Computed values

PdZn₃ (I4/mmm, no. 139), (100) surface, thickness t = 7.4 Å; optB88-vdW; work function: 4.63 eV
Fe₈Al₃ (R3̄m, no. 166); DFT-PBEsol; transverse speed of sound in a polycrystal: 3.468 km/s; elastic Debye temperature: 510.7 K
non-crystalline tungsten-silicon (90 at.% W and 10 at.% Si); DFT (r2SCAN) (remark: a learned potential made the glass; some cells are partly ordered; this method failed its lab check); total thermal conductivity (100 K): 2.04 W/(m K); total thermal conductivity (150 K): 2.89 W/(m K); total thermal conductivity (200 K): 3.71 W/(m K); total thermal conductivity (250 K): 4.52 W/(m K); total thermal conductivity (400 K): 6.95 W/(m K); total thermal conductivity (500 K): 8.61 W/(m K)
LaPtCuSi₂ (I4̄m2, no. 119); DFT (r2SCAN); interband ε2 (3 eV): 9.9; interband ε2 (5 eV): 9.1
MgNiO3 (R-3), (0001) surface, 9.0 Å film; rVV10; calculated smallest direct gap: 1.399 eV
Al2VS4 (C2/m); DFT (r2SCAN); Neel temperature: 105 K; mean field temperature: 360 K; Curie Weiss temperature: -339 K
Cs₂TcF₆ (P3̄m1, no. 164), [11̄00]–[0001] shear strain: +2.25%; DFT (r2SCAN) (remark: doubtful: the average over energy may be far from the value at the Fermi level itself, and can even change the other way); density of states within about 0.2 eV of the Fermi level: 1.828 states/eV per atom
CdMgAsO₄F (C2/c, no. 15); hybrid DFT (HSE06); calculated band gap: 4.44 eV
ScPt₄Al (I4/mmm, no. 139); DFT (r2SCAN); magnetic moment: 0.00 μB/atom
HfNiGe (F-43m); DFT (r2SCAN); highest polar longitudinal frequency: 274 cm-1
ZrS₂ (P2₁/m, no. 11), T/K = 600; DFT (r2SCAN); lattice thermal conductivity: 4.6 W/(m K); isotopically pure lattice thermal conductivity: 4.6 W/(m K); lattice thermal conductivity in 100 nm grains: 3.3 W/(m K); lattice thermal diffusivity: 2.3 mm²/s; isochoric heat capacity: 1.96 MJ/(m³ K); heat capacity weighted anharmonic linewidth percent of frequency: 2.2
V₃S₂Te₄ (P3m1, no. 156), ferromagnetic; hybrid DFT (HSE06); calculated band gap: 0.00 eV
NOF3 (P21/c), (11-1) surface; r²SCAN+rVV10; surface energy: 0.09 J/m2
ZnMoPt₆ (P4/mmm, no. 123); TPSS; density of states within about 0.2 eV of the Fermi level: 0.675 states/eV per atom
Si₀.₉₅Li₀.₀₅Ox glass; r²SCAN+rVV10 (remark: a learned potential made the glass; this method failed its lab check; its conductivities tend to be low); Allen-Feldman thermal conductivity at 300 K: 0.965 W/(m K); thermal diffusivity at 300 K: 0.575 mm²/s
BaAu₂SiTe₃Se (P1, no. 1), under uniaxial strain of +0.8% in the [100] direction; hybrid DFT (HSE06); lowest optical phonon at the zone centre (negative if imaginary): 22.26 cm⁻¹